Rb5OsO6 (space group C2/m); r2SCAN shifted to the HSE06 gap; long-wavelength refractive index 2.25; optical dielectric constant 5.08; refractive index n (λ = 589 nm) 1.74; long-wavelength birefringence 0.231; optical birefringence at 589 nm 0.413; direct-transition absorption onset at α = 1 × 10⁴ cm⁻¹ 1.39 eV
BaNiC2 (space group Amm2, orthorhombic); r²SCAN; static dielectric constant ε_0 18.4
BaAg2As2 (space group I4/mmm, tetragonal), uniaxial strain ∥ [001]: +1.6%; PBEsol; DOS near E_F (about ±0.2 eV) 0.406 states/eV per atom; strain energy per atom 0.780 meV per atom; longitudinal stress in uniaxial tension (+) or compression (−) 0.747 GPa
Fe3PtAs8 (space group P2/m, monoclinic); r²SCAN; net spin moment with SOC 0.19 μB per formula unit
MgGeAs2 (space group I-42d), at 0.5 GPa; MACE-MPA-0 (machine-learned potential); average volume per atom 25.4 Å³ per atom
trirutile-type nickel tantalate; r2SCAN+U; ∂E_g/∂p 16.2 meV/GPa; computed volume deformation potential of the band gap a_V -3.38 eV; computed slope of the minimum direct gap vs. ln(V/V_0) -4.19 eV; fractional change in magnetic moment per fractional change in volume 0.06; bulk modulus B 209 GPa
MgBeSn2As4 (space group I-4), at 600 K; r2SCAN+rVV10; κ_ph 7.1 W/m·K; isotopically pure κ_ph 7.2 W/m·K; phonon thermal conductivity for a grain size of 100 nm 3.5 W/m·K; phonon thermal diffusivity D_ph 4.3 mm²/s; isochoric heat capacity per unit volume 1.64 MJ/(m³ K); heat-capacity-weighted phonon–phonon linewidth in per cent of frequency 1.8
CoFeBr6 (space group C2/m, monoclinic); r2SCAN+U+rVV10; distance between the nearest cobalt and bromine atoms 2.53 Å; distance between the nearest iron and bromine atoms 2.55 Å
Mg2Pt9Ru (space group P4/mmm, tetragonal); r²SCAN; DOS near E_F (about ±0.4 eV) 0.919 states/eV per atom; polycrystalline shear modulus in the Voigt-Reuss-Hill approximation 93.61 GPa; E_VRH 247.1 GPa; elastic stiffness coefficient c11 327.4 GPa; elastic stiffness coefficient c12 182.1 GPa; elastic stiffness coefficient c13 180.4 GPa
Cu5GaO3S (space group P-3m1, trigonal); r2SCAN+rVV10; E_f -0.73 eV atom⁻¹
YCuS2 (space group P212121, orthorhombic); r²SCAN; rigidity modulus 36.2 GPa; modulus of elasticity in tension 94.3 GPa; Poisson's ratio (μ) 0.30; density 4.49 g/cm³; bulk modulus B 79.2 GPa; Ranganathan–Ostoja-Starzewski anisotropy index 0.33
Hf3Co2Zn3 (space group P-62m, hexagonal); r²SCAN; rigidity modulus 44 GPa; modulus of elasticity in tension 120 GPa
Tl6UO6 (space group R-3); r²SCAN; energy above the convex hull 0.0 meV per atom; crystal binding energy relative to isolated atoms 4.25 eV atom⁻¹; density 9.64 g/cm³; E_form (SOC) -1.512 eV atom⁻¹
CuIrGeS4 (space group Imma, orthorhombic); PET-OMat-S (machine-learned potential) (remark: without LO-TO splitting); highest phonon wavenumber at q = 0 (without LO–TO splitting) 397 cm^-1
BaZn3V2O8(OH)2 (space group R-3m, rhombohedral), p-type carriers; HSE06 + spin-orbit coupling; thermoelectric power (TEP) at 600 K with doping of 1e+18 per cubic centimetre 766 μV K⁻¹; thermoelectric power (TEP) at 600 K with doping of 1e+19 per cubic centimetre 568 μV K⁻¹; thermoelectric power (TEP) at 600 K with doping of 1e+20 per cubic centimetre 370 μV K⁻¹; thermoelectric power (TEP) at 600 K with doping of 1e+21 per cubic centimetre 178 μV K⁻¹
LaRh4Ir2 (space group I4/mmm, tetragonal); r²SCAN; lightness (L*) 84; a* 1; b* -1; chroma (C*_ab) 1